r²SCAN predicts that Nb₂SiC (#194) has a G of 117 GPa, an elastic modulus of 298 GPa, a Poisson's ratio (μ) of 0.27, a calculated density of 6.74 g/cm3, a bulk modulus of elasticity of 215 GPa and a universal anisotropy index A^U of 0.95. r²SCAN gives K₆Pb₂O₅ (#2) a r.m.s. amplitude of vibration of oxygen parallel to the a axis at 298 K of 0.138 Å, a r.m.s. amplitude of vibration of oxygen parallel to the b axis at 298 K of 0.129 Å and an rms thermal displacement of O atoms parallel to c at 298 K of 0.124 Å. Experiment gives KIO3 (P1) a formation enthalpy of -501 kJ/mol (298 K). HSE06+D3 predicts that rhombohedral KIO₃ has a ΔHf of -0.95 eV/atom. HSE06 with spin–orbit coupling predicts that CuScSeS (#12) has a relaxation-time-normalized electrical conductivity of the undoped crystal at 900 K of 0.00036 ×10¹⁸ per Ω m s. r²SCAN gives Ca₃AgZn₃ (#12) (remark: metallic, and in good metals electrons carry most of the heat) a Pugh ratio (K/G) of 2.62, a longitudinal elastic wave velocity (vl) of 3.90 km s⁻¹, a shear wave velocity of 1.96 km s⁻¹, a mean acoustic wave velocity of 2.20 km s⁻¹, a Debye temperature (ΘD) of 226 K and a minimum lattice contribution to the thermal conductivity of 0.52 W/(m·K). r²SCAN predicts that Sc₂Co₃Ge₅ (#36) has a DOS at the Fermi level of 0.45 per eV per atom. r2SCAN+rVV10 predicts that CsNaS (P4/nmm) (at 300 K) has a frequency at 50% cumulative lattice thermal conductivity of 36 cm^-1 and a frequency at 90% cumulative lattice thermal conductivity of 148 cm^-1. r2SCAN+DMFT at 600 K with a fixed double counting gives ScTi₂Co₃ (#123) a share of the density of states projected onto magnetic ions at the poorer gap edge in dynamical mean-field theory (0 if there is no gap or a wide band sets it) of 0.00 %. r2SCAN+U shifted to the HSE06 gap predicts that ZrWO₄ (#141) has a long-wavelength refractive index of 2.38, an electronic part of the relative permittivity (εel) of 5.65, an index of refraction n for 589 nm light of 2.46, a long-wavelength birefringence of 0.009, a Δn(589 nm) of 0.015 and an energy at which direct absorption first reaches 1 per micrometre of 3.03 eV. PBEsol+U gives Mn₃HgTe₄ (#1) a maximum local spin moment of 4.566 μB. r²SCAN predicts that Li₄Au₃F₁₂ (#204) has a density of states at the Fermi level with spin-orbit coupling of 0.78 per eV per atom. HSE gives NaPbLaTe₃ (#44) a calculated band-gap energy of 2.15 eV. r²SCAN predicts that AgAuAl (P-6m2) has a reflectance at 450 nm of 69 %, a reflectance at 550 nm of 71 %, a reflectance at 633 nm of 67 % and a reflectance at 650 nm of 66 %. HSE predicts that Gd₃BiO₄I₄ (#38) has a calculated lowest direct bandgap of 3.99 eV and a calculated band gap with SOC of 3.07 eV. r2SCAN+rVV10 shifted to the HSE06 gap predicts that Au₂GaAlSe₄ (#82) has a calculated absorption onset relative to the band gap of 0.04 eV, an energy at which direct absorption first reaches 10 per micrometre of 2.34 eV, a direct contribution to the absorption coefficient at 589 nm of 8.0 per μm and a theoretical maximum power conversion efficiency of a 0.5 μm thick solar cell from direct absorption of 22.7 %. r2SCAN+rVV10 shifted to the HSE06 gap predicts that C₁₃H₁₁N₃O₃S (#5) has a refractive index n at 30° from [100] (λ = 589 nm) of 1.80, a refractive index n for 589 nm light polarised at 40° to the c axis of 2.19 and a refractive index nb at 589 nm of 2.46. r2SCAN with spin–orbit coupling predicts that electron transport in ordered Hf₀.₇₅Zr₀.₂₅O₂ (#2) has an absolute Seebeck coefficient S(T = 900 K) at doping level N = 1e+18 cm⁻³ of -743 μV K⁻¹, an absolute Seebeck coefficient S(T = 900 K) at doping level N = 1e+19 cm⁻³ of -545 μV K⁻¹, an absolute Seebeck coefficient S(T = 900 K) at doping level N = 1e+20 cm⁻³ of -348 μV K⁻¹ and an absolute Seebeck coefficient S(T = 900 K) at doping level N = 1e+21 cm⁻³ of -164 μV K⁻¹. r2SCAN+rVV10 gives C7H7CeN2O8 (P-1) an electron effective mass m* of 7.20 m₀. r2SCAN+rVV10 predicts that Ta₂S₃ (1 0 -1) (#11) has a surface energy γ of 0.46 J/m^2. r²SCAN gives γ-orthorhombic B a root-mean-square displacement of B along one axis at 0 K of 0.051 Å. r²SCAN gives Ta₂Fe₃Al (#194) a net spin moment of 0.00 μB per atom. r²SCAN predicts that interstitial copper (Cuᵢ) diffusion in β-Ga₂O₃ (q=+2, unpaired electrons: 1) has an E_mig along [0 1 0] of 0.19 eV, an upper bound to the energy barrier for 2D migration in the (4 0 -1) plane of 1.28 eV and an Em (3D, upper bound) of 1.30 eV. r²SCAN gives rutile MoO₂ (#136) (biaxially strained by +1.5% in the (110) plane, cell otherwise fixed) a net spin moment of 0.67 μB per atom. r²SCAN gives NbMn₄Pb (#216) (remark: without LO-TO splitting) an ω_max(Γ) of 369 cm^-1.